Calculated properties

Compound; Symmetry; System; Theory; Result
Li₈TaO₆; No. 2; -; r2SCAN; "elastic stiffness constant C44 92.5 GPa; elastic stiffness constant C55 54.5 GPa; elastic stiffness constant C66 66.4 GPa; elastic stiffness constant C14 -6.5 GPa; elastic stiffness constant C15 13.9 GPa; elastic stiffness constant C16 0.4 GPa"
Ba₂Ag₃AuBi₄; No. 115; -; r2SCAN+rVV10; "EFG tensor eigenvalue Vzz for Ba 1.17 ×10²¹ V/m²; asymmetry parameter η of the Ba EFG tensor 0.23; absolute value of eQV_zz/h at the barium nucleus 6.69 MHz; position of the highest-frequency peak in the barium NQR spectrum 3.37 MHz"
HfPt₅Zn₂; No. 139; -; r2SCAN; calculated SOC-corrected band gap 0.00 eV
Mg2AuZn6; C2/m; -; r2SCAN; "optical reflectivity R at 450 nm 72 %; optical reflectivity R at 550 nm 68 %; optical reflectivity R at 633 nm 70 %; optical reflectivity R at 650 nm 70 %"
HfV₆Ga₆; No. 71; -; r2SCAN; Fermi-level density of states g(EF) in the presence of SOC 0.55 per eV per atom
A-La₂O₃; -; complex formed by a vacant oxygen site and a silicon substitutional on lanthanum (Va_O–Si_La); HSE06; "total magnetisation (charge state +3) 0 Bohr magnetons; total magnetisation (charge state +2) 1 Bohr magnetons; total magnetisation (charge state +1) 0 Bohr magnetons; total magnetisation (charge state -1) 0 Bohr magnetons"
Sr₄Ca₂V₅MoO₁₈; No. 123; -; r2SCAN; volume per atom 11.4 Å³ per atom
LaTaRu; No. 129; -; r2SCAN; "mean net atomic charge of La from Bader analysis 1.12 e; mean net atomic charge of Ta from Bader analysis 0.86 e; mean net atomic charge of Ru from Bader analysis -1.98 e"
Y₂Pd₄InGa₃; No. 115; -; r2SCAN; "EFG tensor eigenvalue Vzz for Y 4.25 ×10²¹ V/m²; asymmetry parameter η of the Y EFG tensor 0.13; EFG tensor eigenvalue Vzz for In -9.71 ×10²¹ V/m²; asymmetry parameter η of the In EFG tensor 0.00; absolute value of eQV_zz/h at the indium nucleus 181 MHz; position of the highest-frequency peak in the indium NQR spectrum 30.2 MHz"
Sr₄Cr₃O₉; No. 1; -; r2SCAN+U; density 5.16 g/cm3
K4H2ClBr; P2/m; +1.5% biaxial strain in the (001) plane; PBEsol; volume per atom 28.2 Å³ per atom
Nb₄Cr₂C₃P₃; No. 15; -; r2SCAN; g(EF) 0.38 per eV per atom